Task: estimate the r2SCAN+rVV10 with HSE06 band edges result for the 2D heterostructure PtTeSe/WTeSe.
Answer: CBO (PtTeSe relative to WTeSe) -0.539 eV

Q: What does r2SCAN+rVV10 with HSE06 band edges give for YOBr on GeBi2Te4?
A: The CBO (YOBr relative to GeBi₂Te₄) is 2.51 eV.

Task: estimate the r2SCAN+rVV10 with HSE06 band edges result for Mo0.5W0.5Se2 on WSeS.
Answer: CBO (Mo₀.₅W₀.₅Se₂ relative to WSeS) 0.306 eV

Task: estimate the r2SCAN+rVV10 with HSE06 band edges result for PbFI on SnS2.
Answer: CBO (PbFI relative to SnS₂) 0.797 eV

Task: estimate the r2SCAN+rVV10 with HSE06 band edges result for Sb2Te2Se on MoSi2N4.
Answer: CBO (Sb₂Te₂Se relative to MoSi₂N₄) -0.818 eV

Task: estimate the r2SCAN+rVV10 with HSE06 band edges result for the 2D heterostructure MoₓW₁₋ₓSe₂ (x = 0.5)/PtTe₂.
Answer: CBO (Mo₀.₅W₀.₅Se₂ relative to PtTe₂) 0.223 eV

Task: estimate the r2SCAN+rVV10 with HSE06 band edges result for the 2D heterostructure TiNBr/PtTe₂ (remark: unreliable, as it has next to no gap).
Answer: CBO (TiNBr relative to PtTe₂) -0.894 eV

Q: What does r2SCAN+rVV10 with HSE06 band edges give for HfSe3 on ZrS2?
A: The CBO (HfSe₃ relative to ZrS₂) is 0.326 eV.

Q: What does r2SCAN+rVV10 with HSE06 band edges give for the 2D heterostructure ZrS₂/MoS₂?
A: The CBO (ZrS₂ relative to MoS₂) is -0.825 eV.

Q: What does r2SCAN+rVV10 with HSE06 band edges give for the 2D heterostructure GaS/MoSeTe?
A: The CBO (GaS relative to MoSeTe) is -0.120 eV.

Task: estimate the r2SCAN+rVV10 with HSE06 band edges result for the 2D heterostructure LaOI/CdI₂.
Answer: CBO (LaOI relative to CdI₂) 1.06 eV

Q: What does r2SCAN+rVV10 with HSE06 band edges give for WTeS on HfS2?
A: The CBO (WTeS relative to HfS₂) is 0.471 eV.

Task: estimate the r2SCAN+rVV10 with HSE06 band edges result for the 2D heterostructure SnO/In2Se3-tet.
Answer: CBO (SnO relative to In₂Se₃-tet) 1.81 eV